We ran HSE06 + SOC on the In₀.₈₁₂₅Ga₀.₁₈₇₅As₀.₃₇₅P₀.₆₂₅/In₀.₆₈₇₅Ga₀.₃₁₂₅As₀.₅P₀.₅ heterojunction, strained to InP (001) and found that its electron barrier from the first layer into the second is -0.0389 eV, its hole barrier from the first layer into the second is -0.0704 eV, its theoretical first layer's gap is 1.05 eV and its theoretical second layer's gap is 0.945 eV. When Cu₉ZnGa₂ (space group P4/mmm) is calculated with PET-OMat-S (machine-learned potential), the elastic constant C44 is 71.12 GPa, the Poisson's ratio (Hill average) is 0.345, the longitudinal speed of sound in a polycrystal is 4.494 km/s, the transverse speed of sound in a polycrystal is 2.186 km/s and the elastic Debye temperature is 315.0 K.